Computed values

MACE-MPA-0 (machine-learned potential) predicts that CoPt2Ge4 (C2/m, #12) has a unit-cell volume of 232.5 Å³ and a number of formula units Z of 2. HSE06 gives Pd3Zn2O8 (C2/m, #12) a unit cell volume of 291.5 Å³, a number of atoms in the cell of 26 and a volume per atom of 11.21 Å³. MACE-MPA-0 (machine-learned potential) predicts that SbCrN (P4/nmm, #129) has a volume of the unit cell (6 atoms) of 94.46 Å³. PBE+U gives SrMn4O8 (R-3m) a volume of the unit cell (hexagonal axes, 39 atoms) of 561.6 Å³ and a volume per atom of 14.40 Å³. PBEsol predicts that zinc-blende GaBi (F-43m, #216) has a volume of the unit cell of 253.3 Å³, a number of formula units Z of 4 and a volume per atom of 31.66 Å³. SevenNet-l3i5 (machine-learned potential) predicts that BaSrPtZn (R3m, #160) has a unit cell volume (hexagonal axes) of 447.2 Å³ and a number of atoms in the cell of 12. r²SCAN+D4 gives Pt2Cu (P-3m1) a conventional cell volume (3 atoms) of 42.21 Å³ and a volume per atom of 14.07 Å³. HSE06 predicts that diaspore (AlO(OH)) (Pnma) has a unit cell volume (Z = 4) of 117.6 Å³ and a volume per atom of 7.350 Å³. r²SCAN+U gives BaLaFe2O5 (P4/mmm, #123) a unit cell volume (9 atoms) of 122.0 Å³. r2SCAN gives Ta2Pd (P4/nmm, #129) a unit cell volume (Z = 2) of 101.5 Å³. LDA gives rock-salt AgCl (Fm-3m, #225) a unit cell volume (Z = 4) of 153.5 Å³. PBE predicts that vacancy-ordered double perovskite Rb2SnCl6 (Fm-3m) has a volume of the unit cell of 1139 Å³ and a number of formula units Z of 4. PET-MAD-S 1.6 (machine-learned potential) predicts that Pd2PtGe2 (Cmc21, #36) has a unit cell volume of 318.0 Å³ and a number of atoms in the cell of 20. r2SCAN predicts that BeB4O6(OH)2 (P21, #4) has a conventional cell volume (30 atoms) of 211.2 Å³ and a volume per atom of 7.040 Å³. r2SCAN predicts that ordered In0.2Ga0.2Al0.6P (R3m, #160) has a volume of the conventional unit cell (hexagonal axes, 30 atoms) of 644.4 Å³. HSE06 gives Zr6RuO (P-1, #2) a volume of the unit cell of 152.3 Å³, a number of formula units Z of 1 and a volume per atom of 19.04 Å³. PBEsol gives ordered Cd0.5Hg0.5GaAlTe4 (C2, #5) a unit-cell volume (28 atoms) of 882.7 Å³. r²SCAN+U gives Cu3Co9O16 (Cm) a unit cell volume of 528.6 Å³ and a number of atoms in the cell of 56. r2SCAN predicts that AlB2N2P (I-4m2) has a cell volume (Z = 2) of 112.3 Å³. PBE gives K3BP2 (Immm, #71) a unit cell volume of 364.4 Å³ and a number of formula units Z of 2. r2SCAN predicts that V3PtB4 (Pmmm, #47) has a volume of the conventional unit cell of 75.12 Å³, a number of atoms in the cell of 8 and a volume per atom of 9.390 Å³. PBE gives ordered Li0.5K0.5Br (P4/mmm, #123) a unit cell volume (12 atoms) of 328.7 Å³ and a volume per atom of 27.39 Å³. PBE predicts that ScBi2AlO6 (Imm2) has a cell volume V of 262.7 Å³, a number of formula units Z of 2 and a volume per atom of 13.13 Å³. r2SCAN predicts that MnFeB (P4/mbm, #127) has a unit-cell volume of 114.7 Å³ and a number of formula units Z of 4.